PET-OMat, quasi-harmonic to first order, at constant pressure, on a structure that the potential relaxed and DFT didn't predicts that U3Rh2HgZn3 (P-62m) has a heat capacity at constant pressure at 300 K by a learned potential of 226.8 J/(mol K).
a learned potential, quasi-harmonic to first order, at constant pressure, on a structure that the potential relaxed and DFT didn't gives CuPdTbP2 (I-4m2, no. 119) a heat capacity at constant pressure at 300 K by a learned potential of 120.5 J/(mol K).
PET-OMAD, quasi-harmonic to first order, at constant pressure (on a structure that the potential relaxed and DFT didn't) predicts that Ca2AuSb (Fm-3m) has a heat capacity at constant pressure at 300 K by a learned potential of 101.6 J/(mol K).
a learned potential, quasi-harmonic to first order, at constant pressure, on a structure that the potential relaxed and DFT didn't gives Mn3BN (Cmcm, no. 63) a heat capacity at constant pressure at 300 K by a learned potential of 99.5 J/(mol K).
PET-OMAD, quasi-harmonic to first order, at constant pressure (on a structure that the potential relaxed and DFT didn't) predicts that YLi2NaP2 (P-3m1, no. 164) has a heat capacity at constant pressure at 300 K by a learned potential of 136.8 J/(mol K).
PET-OMat, quasi-harmonic to first order, at constant pressure, on a structure that the potential relaxed and DFT didn't gives AlRhLaSi2 (I4mm, no. 107) a heat capacity at constant pressure at 300 K by a learned potential of 116.0 J/(mol K).
a learned potential, quasi-harmonic to first order, at constant pressure, on a structure that the potential relaxed and DFT didn't predicts that Bi5TiY3 (P63/mcm, no. 193) has a heat capacity at constant pressure at 300 K by a learned potential of 225.0 J/(mol K).
a learned potential, quasi-harmonic to first order, at constant pressure, on a structure that the potential relaxed and DFT didn't gives VLa3Sb5 (P63/mcm, no. 193) a heat capacity at constant pressure at 300 K by a learned potential of 225.0 J/(mol K).
a learned potential, quasi-harmonic to first order, at constant pressure, on a structure that the potential relaxed and DFT didn't gives NiLuAs (P-62m, no. 189) a heat capacity at constant pressure at 300 K by a learned potential of 73.5 J/(mol K).
a learned potential, quasi-harmonic to first order, at constant pressure, on a structure that the potential relaxed and DFT didn't gives Ag2MgGd (Fm-3m, no. 225) a heat capacity at constant pressure at 300 K by a learned potential of 99.2 J/(mol K).
PET-OMAD, quasi-harmonic to first order, at constant pressure (on a structure that the potential relaxed and DFT didn't) gives Heusler AlNbRu2 a heat capacity at constant pressure at 300 K by a learned potential of 91.2 J/(mol K).
a learned potential, quasi-harmonic to first order, at constant pressure, on a structure that the potential relaxed and DFT didn't predicts that MgTcB4 (Pbam) has a heat capacity at constant pressure at 300 K by a learned potential of 97.2 J/(mol K).
a learned potential, quasi-harmonic to first order, at constant pressure, on a structure that the potential relaxed and DFT didn't gives LaNiSi (P213) a heat capacity at constant pressure at 300 K by a learned potential of 69.6 J/(mol K).
a learned potential, quasi-harmonic to first order, at constant pressure, on a structure that the potential relaxed and DFT didn't gives Rh6MgLi4Sb6 (Im-3m, no. 229) a heat capacity at constant pressure at 300 K by a learned potential of 405 J/(mol K).
PET-OMat, quasi-harmonic to first order, at constant pressure (on a structure that the potential relaxed and DFT didn't) predicts that EuBaS6 (P-4, no. 81) has a heat capacity at constant pressure at 300 K by a learned potential of 194.4 J/(mol K).
PET-OMAD, quasi-harmonic to first order, at constant pressure, on a structure that the potential relaxed and DFT didn't predicts that AlZn2Cu2Li (P-3m1, no. 164) has a heat capacity at constant pressure at 300 K by a learned potential of 142.2 J/(mol K).